DFT results

Formula; Space group; System; Method; Remark; Result
Na(H3PO4)(HSO4); P21; -; r²SCAN+rVV10 and r²SCAN; signs depend on the cell's orientation; "d34 coefficient 6.0 pC/N; d36 coefficient -2.6 pC/N"
sphalerite (zinc(II) sulfide); -; (Ag_Zn + V_S) complex; r2SCAN meta-GGA; -; "binding energy of the complex (positive if bound) for (Ag_Zn–V_S)⁺¹ formed from Ag_Zn⁻¹ + V_S⁺² 1.26 eV; binding energy of the complex (positive if bound) for (Ag_Zn–V_S)⁻¹ formed from Ag_Zn⁻¹ + V_S⁰ 1.56 eV"
ScMo13P9; P-6m2; -; r2SCAN meta-GGA; -; "V_zz(Sc) 0.62 ×10²¹ V/m²; electric field gradient asymmetry η at the scandium nucleus 0.00; size of the Sc NMR quadrupolar coupling C_Q 3.32 MHz; highest Sc NQR frequency 0.712 MHz"
La7Y; Fm-3m; -; r2SCAN meta-GGA; -; "mean La Bader volume 37.0 Å³; mean Y Bader volume 33.8 Å³"
YAlSiO₅; No. 55; -; r2SCAN meta-GGA; -; incompressibility 214 GPa
manganese iron germanide (MnFeGe); No. 189; -; r2SCAN meta-GGA; -; mass density 7.74 g/cm³
Pa-3 PdSb2(100) on Fd-3m Si(111); -; -; r²SCAN+rVV10 with HSE06 band edges; this method failed a lab check: a barrier's change between two metals on one substrate; "electron barrier height 0.675 eV; hole barrier height 0.441 eV"
Sc3RuPt2; P-3m1; -; r2SCAN meta-GGA; -; DOS at the Fermi level 0.62 per eV per atom
TlCuPuSe3; Cmcm; -; r²SCAN+rVV10; -; "convex hull distance ΔE_hull 0.0 meV per atom; cohesive energy 4.09 eV per atom; mass density 8.09 g/cm³; ΔH_f (incl. SOC) -1.023 eV per atom"
La5RuSn2; Pbam; -; r2SCAN meta-GGA; -; DOS at the Fermi level 0.86 per eV per atom
cesium thallium hafnium fluoride (CsTlHfF₆); No. 149; -; vdW-DF3-opt2; -; CBM effective mass 1.30 m_0
cesium americium chloride (CsAmCl₆); No. 166; -; r²SCAN+rVV10 shifted to the HSE06 gap; -; "computed excess of the optical onset over the energy gap 0.35 eV; direct absorption onset at α = 10 μm⁻¹ 2.08 eV; direct contribution to the absorption coefficient at 589 nm 12 per μm; ideal PCE at 0.5 μm absorber thickness (direct transitions only) 21.4 %"
chalcopyrite silver gallium diselenide; -; -; r²SCAN+rVV10; -; CBM effective mass 0.11 m_0
rubidium copper cobalt fluoride (Rb₃Cu₂CoF₉); No. 8; -; r²SCAN+U; -; "density of states effective mass for electrons 4.1 m_0; effective density of states for electrons at T = 300 K 2e+20 per cm³; energy separation to the next conduction band of the same spin 0.48 eV; opposite-spin CB edge relative to the overall CB minimum 2.66 eV; effective mass (holes) 3.2 m_0; m_dh* 2.9 m_0"
RbGeIO6; P312; at 600 K; r2SCAN meta-GGA; -; "lattice contribution to the thermal conductivity along a within one grain of size 100 nm 3.5 W/mK; b-axis lattice thermal conductivity of a single 100 nm grain 3.5 W/mK; intragrain lattice thermal conductivity along c for a grain size of 100 nm 0.63 W/mK"
cesium osmium phosphide (Cs₂OsP₂); No. 72; -; r²SCAN+rVV10; -; N(E_F) including spin-orbit coupling 0.59 per eV per atom